Computed values

Compound  Space group  System  Functional  Remark  Result
HfZr2RuN4  I4/mmm  -  PET-OMat-S (machine-learned potential)  -  heat of formation -1.25 eV atom⁻¹
CaYCuTeS2  Cmcm  -  HSE06 hybrid DFT  -  theoretical minimum vertical gap between the valence and conduction bands 1.29 eV; theoretical energy gap including spin-orbit interaction 1.23 eV; theoretical minimum direct band gap with spin-orbit coupling 1.23 eV
LiLaTiO4  P4/nmm  T/K = 600  r2SCAN meta-GGA  -  heat-carrier mean free path (median) 4.2 nm; v_median of heat-carrying phonons 3.2 km s⁻¹; thermal-conductivity-weighted median phonon lifetime 1.6 ps
alpha-Li2O  -  +0.5% strain applied along the [001] axis  PBEsol+D3(BJ)  -  strain-induced change in total energy 0.123 meV/atom; applied uniaxial stress (σ > 0 for tension) 1.015 GPa
Co3Ni2Pt2  C2/m  -  r2SCAN meta-GGA  -  per-atom electron population of the occupied Co(3d) states 7.7; mean energy of the filled cobalt 3d states measured from the Fermi level -2.82 eV; per-atom electron population of the occupied Ni(3d) states 8.8; mean energy of the filled nickel 3d states measured from the Fermi level -2.10 eV; per-atom electron population of the occupied Pt(5d) states 9.0; mean energy of the filled platinum 5d states measured from the Fermi level -4.07 eV
Sr2CdO3  P-3m1  on the lattice of Ca2CdO3  DD-RSH-CAM  -  theoretical minimum direct band gap 5.945 eV
TlGdCu2F8  I422  -  r²SCAN+U  -  spin splitting between the valence band edges 0.03 eV; energy of the other spin channel's band edge above the conduction band minimum 2.58 eV
AgAl2S3I  Cm  -  r²SCAN+SOC  -  electron effective mass m* 0.27 m₀
BaSrPdF6  Aea2  -  r2SCAN meta-GGA  -  elastic modulus c11 83.7 GPa; elastic modulus c12 52.2 GPa; elastic modulus c13 52.5 GPa; elastic modulus c22 83.4 GPa; elastic modulus c23 52.7 GPa; elastic modulus c33 113 GPa
W2Rh3Pt3  Pm  -  r2SCAN meta-GGA  -  mean Bader basin volume V_Bader of W 12.8 Å3; mean Bader basin volume V_Bader of Rh 14.2 Å3; mean Bader basin volume V_Bader of Pt 16.3 Å3
B2 FeCo  -  inner-shell 2p electrons of Fe atoms, reference: LaFePO, in space group 129  r2SCAN meta-GGA  -  core-level binding energy referenced to the Fermi level 707.96 eV; BE shift 1.16 eV; ΔBE (initial-state contribution) 1.05 eV; final-state screening contribution to the chemical shift 0.11 eV
Ba3SrTi4O12  I4mm  Sr 3d core level, reference: strontium, in space group 225  r2SCAN meta-GGA  -  BE relative to the VBM 131.62 eV; BE shift -2.58 eV; ΔBE (initial-state contribution) -4.15 eV; final-state screening contribution to the chemical shift 1.57 eV
Ac2Hg3O6  C2/m  -  r2SCAN meta-GGA  -  mean Bader basin volume V_Bader of Hg 23.7 Å3; mean Bader basin volume V_Bader of Ac 22.3 Å3; mean Bader basin volume V_Bader of O 15.8 Å3
BaYCuFeO5  P4mm  -  r²SCAN+U  -  electron effective mass m* 0.98 m₀
Cu2Au3Zn3  P-62m  -  r2SCAN meta-GGA  -  per-atom electron population of the occupied Cu(3d) states 9.8; mean energy of the filled copper 3d states measured from the Fermi level -2.87 eV; per-atom electron population of the occupied Au(5d) states 9.8; mean energy of the filled gold 5d states measured from the Fermi level -5.17 eV; per-atom electron population of the occupied Zn(3d) states 10; mean energy of the filled zinc 3d states measured from the Fermi level -7.72 eV
C12H14N4O4  P-1  -  r²SCAN+rVV10  -  per-atom electron population of the occupied C(2p) states 2.8; occupied C 2p band center relative to the valence band maximum -4.86 eV; per-atom electron population of the occupied H(1s) states 0.7; occupied H 1s band center relative to the valence band maximum -5.15 eV; per-atom electron population of the occupied O(2p) states 4.4; occupied O 2p band center relative to the valence band maximum -3.84 eV
Mg7Sb  P-6m2  -  DFT-LDA  -  heat of formation -0.08 eV atom⁻¹
CsIO3  R3m  -  r2SCAN meta-GGA  signs depend on the cell's orientation  Pockels tensor component r33 -3.99 pm/V; Pockels tensor component r51 -2.64 pm/V; Pockels tensor component r13 -2.21 pm/V; Pockels tensor component r22 1.65 pm/V
W2Mo2CrN5  P3m1  +0.75% uniaxial strain along [0001]  DFT-LDA  -  average DOS within approximately ±0.2 eV of the Fermi level 0.648 states/eV per atom
Ba4SbOTe  Cmcm  -  r²SCAN+rVV10  -  partial DOS of Ba 5d states at E_F per eV and Ba atom 1.06; partial DOS of Sb 5s states at E_F per eV and Sb atom 0.006; partial DOS of Sb 5p states at E_F per eV and Sb atom 0.12; partial DOS of O 2p states at E_F per eV and O atom 0.061; partial DOS of Te 5s states at E_F per eV and Te atom 0.006; partial DOS of Te 5p states at E_F per eV and Te atom 0.058
CsCuAlF6  Imma  -  r²SCAN+U  -  Al–F nearest-neighbor distance 1.79 Å; Cu–F nearest-neighbor distance 1.91 Å; Cs–F nearest-neighbor distance 3.05 Å
Mg3Pd4Ga7  C2/m  -  r2SCAN meta-GGA  -  spectral width of the indefinite-permittivity range 0.00 eV; average interband contribution to Im(ε) in the 800–2500 nm range 35
InGa3N2As2  P-4m2  -  PET-OMat-S (machine-learned potential)  -  volume 18.1 Å³ per atom
IrSnSb  F-43m  -  the RPA on formation and cohesion (on r²SCAN's orbitals)  -  cohesive energy in the random-phase approximation 4.70 eV atom⁻¹
Sr5Pt4  Pnma  -  r2SCAN meta-GGA  -  volume 27.9 Å³ per atom
BiO2  C2/c  +3% biaxial strain parallel to (001)  r2SCAN meta-GGA  -  electron effective mass m* 0.72 m₀
RhSbAs  P21/c  selenium substituting for arsenic, at the chemical potential limit most favorable to the defect  r²SCAN with HSE06 band edges  further charges may be stable  formation energy in the +1 charge state with the Fermi level at the valence band maximum -0.07 eV; formation energy in the 0 charge state with the Fermi level at the valence band maximum 0.51 eV
V2SiO4  Fd-3m  -  HSE06 hybrid DFT  -  theoretical band gap E_g 3.08 eV
ZrTiGe2N5  P21/m  -  r2SCAN meta-GGA  -  D_calc 5.54 g/cc; signed distance to the hull of all other phases (positive above) 78 meV/atom; cohesive energy E_c 5.59 eV atom⁻¹; D(E_F) 0.13 per eV per atom
Hf3TiO8  P-1  niobium substituting for hafnium, 2i site at (0.22, 0.79, 0.77)  r²SCAN with HSE06 band edges  -  E_CBM - E(0/+) 0.88 eV
MgMoN2  P63/mmc  -2% uniaxial strain along [0001]  PET-OMat-S (machine-learned potential)  -  strain-induced change in total energy 5.770 meV/atom; applied uniaxial stress (σ > 0 for tension) -9.827 GPa
RuPd2Pt2  R-3m  -  r2SCAN meta-GGA  -  product of resistivity and electron mean free path along the least favourable axis 8.83 ×10⁻¹⁶ Ω m²